Simulation summary

Be2CuScTe4 in C2, no. 5 | PBEsol | volume of the conventional unit cell 410.1 Å³ | number of atoms in the cell 16
Rb3Tl3Bi2 in Cmcm | r²SCAN+rVV10 | volume of the conventional unit cell (Z = 4) 1267 Å³ | volume per atom 39.59 Å³
Ta4GaC2 in Cmcm, no. 63 | r2SCAN | volume of the conventional unit cell (28 atoms) 383.6 Å³ | volume per atom 13.70 Å³
rhombohedral bismuth telluride | r²SCAN+D3(BJ) | volume of the conventional unit cell (hexagonal axes) 524.1 Å³ | number of formula units Z 3
Y2ZrO5 in Pnma, no. 62 | PBE0 | volume of the conventional unit cell (Z = 4) 374.4 Å³
WTiN in Pmn2_1, no. 31 | PET-OMat-S (machine-learned potential) | volume of the conventional unit cell 73.11 Å³ | number of atoms in the cell 6 | volume per atom 12.18 Å³
Ba4FeTaO8 in Cmmm, no. 65 | r²SCAN+U | volume of the conventional unit cell (28 atoms) 443.0 Å³ | volume per atom 15.82 Å³
MgTa2C3 in Immm, no. 71 | r2SCAN | volume of the conventional unit cell (Z = 2) 134.4 Å³
MgCN2 (magnesium cyanamide) in R-3m, no. 166 | HSE06 | volume of the conventional unit cell (hexagonal axes) 130.6 Å³ | number of atoms in the cell 12
ZnCdIn4O8 in F-43m, no. 216 | PBE | volume of the conventional unit cell 778.8 Å³ | number of atoms in the cell 56
Cu2AgTaSSe3 in Cm | PET-OMat-S+D3(BJ) (machine-learned potential) | volume of the conventional unit cell (Z = 2) 369.8 Å³ | volume per atom 23.11 Å³
Cs4RbAuO2Se in P4/mmm, no. 123 | AM05 | volume of the conventional unit cell (Z = 1) 322.3 Å³
TiTeS in P3m1 | r²SCAN+D4 | volume of the conventional unit cell 71.16 Å³ | number of atoms in the cell 3
Na4Li7Cu3SnTe9 in C2221 | HSEsol | volume of the conventional unit cell (Z = 4) 2310 Å³
Hf3NbC2N2 in R-3m, no. 166 | r2SCAN | volume of the conventional unit cell (hexagonal axes) 282.2 Å³ | number of atoms in the cell 24 | volume per atom 11.76 Å³
BaCaAl4O8 in P-31m | r2SCAN | volume of the conventional unit cell 178.6 Å³ | number of formula units Z 1 | volume per atom 12.76 Å³